Computed values

crystal  space group  system  theory  remark  result  experimental value
wurtzite SiGe  -  -2.4% biaxial strain in the (0001) plane, other dimensions held  DFT-r2SCAN  -  avg. NN distance rNN 2.353 Å; minimum first-shell coordination distance d_min of Ge 2.353 Å; maximum first-shell bond length around germanium 2.391 Å  -
FeCoNi2  Pmmm  (110) facet, 8.0 Å film  DFT-PBEsol  -  avg. NN distance rNN 2.394 Å; extent of the slab's atomic coordinates along the surface normal 6.131 Å; shortest interatomic contact 2.384 Å  -
AuAgZn2  Fm-3m  +2.4% biaxial strain in the (001) plane, other dimensions held  DFT-PBEsol  -  avg. NN distance rNN 2.745 Å; minimum first-shell coordination distance d_min of Au 2.745 Å; maximum first-shell bond length around gold 2.745 Å  -
IrAu3N  Pm-3m  on the lattice of IrCu3N  DFT-PBEsol  -  avg. NN distance rNN 2.064 Å; ⟨dNN⟩ (Au site, 2-fold coordination) 1.906 Å  -
indium(I) iodide (InI)  P63/mmc  on the lattice of LaI  DFT-PBEsol  -  avg. NN distance rNN 3.268 Å; ⟨dNN⟩ (In site, 6-fold coordination) 3.268 Å  -
cubic SrF2  Fm-3m  -  DFT-PBEsol  -  avg. NN distance rNN 2.497 Å; lattice parameter a 5.768 Å; ⟨dNN⟩ (Sr site, 8-fold coordination) 2.497 Å  a = 5.78 Å
In2Ga2AlP5  Cm  (010) facet, 5.9 Å film  DFT-PBEsol  -  avg. NN distance rNN 2.375 Å; extent of the slab's atomic coordinates along the surface normal 4.591 Å; shortest interatomic contact 2.309 Å  -
rock-salt barium telluride  Fm-3m  +1.5% uniaxial strain along [001], other dimensions held  DFT-PBEsol  -  avg. NN distance rNN 3.472 Å; minimum first-shell coordination distance d_min of Ba 3.472 Å; maximum first-shell bond length around barium 3.524 Å  -
In3Al2GaN6  Cm  (010) facet, 14.9 Å film  DFT-PBEsol  -  avg. NN distance rNN 1.937 Å; extent of the slab's atomic coordinates along the surface normal 13.71 Å; shortest interatomic contact 1.811 Å  -
WMo2  P-3m1  +2.4% uniaxial strain along [0001], other dimensions held  DFT-PBEsol  -  avg. NN distance rNN 2.724 Å; minimum first-shell coordination distance d_min of W 2.726 Å; maximum first-shell bond length around tungsten 2.785 Å  -
wurtzite boron nitride  -  (11-20) facet, 7.7 Å film  DFT-PBE  -  avg. NN distance rNN 1.500 Å; extent of the slab's atomic coordinates along the surface normal 6.300 Å; shortest interatomic contact 1.418 Å  -
PbGeCSi  P3m1  (11-20) facet, 3.8 Å film  DFT-PBEsol  -  avg. NN distance rNN 2.020 Å; extent of the slab's atomic coordinates along the surface normal 2.948 Å; shortest interatomic contact 1.766 Å  -
L12 PdCu3  -  +1.6% biaxial strain in the (001) plane, other dimensions held  DFT-PBEsol  -  avg. NN distance rNN 2.604 Å; minimum first-shell coordination distance d_min of Cu 2.604 Å; maximum first-shell bond length around copper 2.625 Å  -
spinel zinc thiochromite  -  -1.5% uniaxial strain along [001], other dimensions held  DFT-PBE  -  avg. NN distance rNN 2.355 Å; minimum first-shell coordination distance d_min of Cr 2.392 Å; maximum first-shell bond length around chromium 2.401 Å  -
Ga2Al3As3Sb2  Cm  (010) facet, 6.3 Å film  DFT-PBE  -  avg. NN distance rNN 2.519 Å; extent of the slab's atomic coordinates along the surface normal 4.953 Å; shortest interatomic contact 2.458 Å  -
rock-salt barium sulfide  -  +2.4% biaxial strain in the (001) plane, other dimensions held  DFT-PBEsol  -  avg. NN distance rNN 3.175 Å; minimum first-shell coordination distance d_min of Ba 3.175 Å; maximum first-shell bond length around barium 3.251 Å  -
MnP-type molybdenum monoarsenide  -  (001) facet, 9.7 Å film  DFT-PBE  -  avg. NN distance rNN 2.499 Å; extent of the slab's atomic coordinates along the surface normal 8.074 Å; shortest interatomic contact 2.428 Å  -
alpha-beryllium sulfate  -  +2% biaxial strain in the (001) plane, other dimensions held  DFT-PBEsol  -  avg. NN distance rNN 1.506 Å; minimum first-shell coordination distance d_min of Be 1.627 Å; maximum first-shell bond length around beryllium 1.627 Å  -
CuAu-ordered GaAlN2  P-4m2  +2.4% biaxial strain in the (001) plane, other dimensions held  DFT-PBEsol  -  avg. NN distance rNN 1.939 Å; minimum first-shell coordination distance d_min of Ga 1.980 Å; maximum first-shell bond length around gallium 1.980 Å  -
Co4B3  C2/c  +1% uniaxial strain along [001], other dimensions held  DFT-PBE  -  avg. NN distance rNN 1.971 Å; minimum first-shell coordination distance d_min of Co 2.012 Å; maximum first-shell bond length around cobalt 2.232 Å  -
Mn3Ir  P63/mmc  (0001) facet, 6.0 Å film  DFT-PBEsol  doubtful  avg. NN distance rNN 2.406 Å; extent of the slab's atomic coordinates along the surface normal 3.930 Å; shortest interatomic contact 2.376 Å  -
monoclinic InSe  C2/m  sheet, 3 layers  PBE+D3(BJ)  -  avg. NN distance rNN 2.687 Å; thickness d from the bottommost to the topmost atom 12.23 Å; mean interlayer d-spacing 4.483 Å  -
SnSi5  I-4m2  on the lattice of GeSi5  DFT-PBEsol  -  avg. NN distance rNN 2.340 Å; ⟨dNN⟩ (Sn site, 4-fold coordination) 2.482 Å  -
Si2N2O  Cmc21  (010) surface, 8.3 Å film  DFT-PBE  -  avg. NN distance rNN 1.655 Å; extent of the slab's atomic coordinates along the surface normal 6.997 Å; shortest interatomic contact 1.613 Å  -
Ni3Al4  C2/m  (001) facet, 9.1 Å film  DFT-PBE  -  avg. NN distance rNN 2.398 Å; extent of the slab's atomic coordinates along the surface normal 7.479 Å; shortest interatomic contact 2.359 Å  -
TiNb2  P-3m1  on the lattice of TiW2  DFT-PBEsol  -  avg. NN distance rNN 2.694 Å; ⟨dNN⟩ (Nb site, 8-fold coordination) 2.718 Å  -
B2 cobalt aluminide  -  +1.6% biaxial strain in the (001) plane, other dimensions held  DFT-PBEsol  -  avg. NN distance rNN 2.471 Å; minimum first-shell coordination distance d_min of Al 2.471 Å; maximum first-shell bond length around aluminum 2.471 Å  -
Y2Bi2Se3Te3  Cm  sheet, 2 layers  PBE+D3(BJ)  -  avg. NN distance rNN 2.928 Å; thickness d from the bottommost to the topmost atom 17.18 Å; mean interlayer d-spacing 10.01 Å  -
C14 SrMg2  P63/mmc  on the lattice of BaMg2  DFT-PBEsol  -  avg. NN distance rNN 3.401 Å; ⟨dNN⟩ (Sr site, 16-fold coordination) 3.853 Å  -
Fe2SSe  P4mm  sheet, 1 layer  rev-vdW-DF2  -  avg. NN distance rNN 2.193 Å; thickness d from the bottommost to the topmost atom 2.614 Å; lattice parameter a 3.608 Å  -
Si2CGe  Pmn21  (100) facet, 10.1 Å film  DFT-PBEsol  -  avg. NN distance rNN 1.996 Å; extent of the slab's atomic coordinates along the surface normal 9.674 Å; shortest interatomic contact 1.804 Å  -
MoTaW2  P4/mmm  on the lattice of TiTaW2  DFT-PBEsol  -  avg. NN distance rNN 2.751 Å; ⟨dNN⟩ (Mo site, 8-fold coordination) 2.751 Å  -